Crystal & Symmetry & System & Functional & Result \\
\hline
CePtSi$_{2}$ (cerium platinum silicide) & Cmcm & - & GGA-PBE & density 8.59 g/cm³; energy above competing phases -36 meV/atom; cohesive energy 5.74 eV/atom; states at Fermi level 1.17 per eV per atom \\
CoMn$_{2}$Fe$_{3}$O$_{8}$ (cobalt manganese iron oxide) & P$\bar{1}$ & - & r²SCAN & density 5.23 g/cm³; energy above competing phases -4 meV/atom; cohesive energy 5.17 eV/atom; states at Fermi level 0.10 per eV per atom \\
Ba$_{4}$Fe$_{3}$TiO$_{12}$ (barium iron titanium oxide) & P3m1 & - & r²SCAN & density 5.73 g/cm³; energy above competing phases 83 meV/atom; cohesive energy 5.51 eV/atom \\
TiLi3RbSe4 & P-43m & - & r²SCAN+rVV10 & density 2.93 g/cm³; cohesive energy 3.75 eV/atom \\
Ba$_{3}$ZrTe$_{5}$ (barium zirconium telluride) & P6$_{3}$/mcm & - & GGA-PBE & density 6.05 g/cm³; energy above competing phases 62 meV/atom; cohesive energy 4.11 eV/atom; states at Fermi level 0.32 per eV per atom \\
NiFeO(PO$_{4}$) & C2/c & - & r²SCAN+U & density 4.29 g/cm³; energy above competing phases 12 meV/atom \\
Y-Fe-Ni compound YFe$_{3}$Ni$_{2}$ & P6/mmm & - & GGA-PBE & density 7.24 g/cm³; energy above competing phases 71 meV/atom; cohesive energy 4.89 eV/atom; states at Fermi level 0.89 per eV per atom \\
Ba-Zn-Al compound Ba$_{2}$Zn$_{15}$Al$_{2}$ & R$\bar{3}$m & - & r²SCAN & density 6.53 g/cm³; energy above competing phases 60 meV/atom; cohesive energy 1.93 eV/atom; states at Fermi level 0.19 per eV per atom \\
Dy$_{4}$O$_{3}$Cl$_{6}$ & P$\bar{3}$1m & - & r²SCAN+rVV10 & density 5.30 g/cm³; energy above competing phases 24 meV/atom \\
HgPdCl$_{4}$ (mercury palladium chloride) & P$\bar{4}$2$_{1}$m & - & r²SCAN+rVV10 & density 4.79 g/cm³; energy above competing phases 57 meV/atom; cohesive energy 2.46 eV/atom \\
K$_{2}$Mo$_{2}$O$_{7}$ (dipotassium dimolybdate) & P2$_{1}$/c & - & r²SCAN & density 3.95 g/cm³; energy above competing phases 20 meV/atom; cohesive energy 5.22 eV/atom \\
CePtGe & Pnma & - & r²SCAN & density 10.86 g/cm³; energy above competing phases 9 meV/atom; cohesive energy 5.67 eV/atom; states at Fermi level 0.94 per eV per atom \\
HfTa2V6 & P-3m1 & - & GGA-PBE & density 10.07 g/cm³; energy above competing phases 21 meV/atom; cohesive energy 6.16 eV/atom; states at Fermi level 2.14 per eV per atom \\
TlAgHgO2 & C2/c & no spin & r²SCAN+rVV10 & density 9.68 g/cm³; cohesive energy 2.85 eV/atom \\
CrVO$_{3}$ (chromium vanadium oxide) & P$\bar{1}$ & - & r²SCAN+U & density 4.92 g/cm³; energy above competing phases 37 meV/atom \\
CaFe$_{2}$PN$_{4}$ & I$\bar{4}$2m & - & r²SCAN & density 4.54 g/cm³; cohesive energy 4.88 eV/atom; states at Fermi level 0.24 per eV per atom \\